Computed values

Ca5MnSe6 (C2/m) by r2SCAN+rVV10 and HSE06 => highest polar longitudinal frequency 274 cm-1
Ga2S2Te, As incorporated on the Te sublattice (As_Te) in a sheet, 1 in 12 by r²SCAN => density of states within about 0.4 eV of the Fermi level 0.195 states/eV per atom
wolframite-type InVO4, electron carriers by HSE06+SOC => highest power factor over relaxation time (300 K) 10 ×10¹⁰ W/(m K² s), highest power factor over relaxation time (600 K) 23 ×10¹⁰ W/(m K² s), highest power factor over relaxation time (900 K) 31 ×10¹⁰ W/(m K² s)
Ag4Ga2Al3 (P3m1) by r²SCAN => mean Bader basin volume (Ag) 19.0 Å³, mean Bader basin volume (Ga) 18.3 Å³, mean Bader basin volume (Al) 13.3 Å³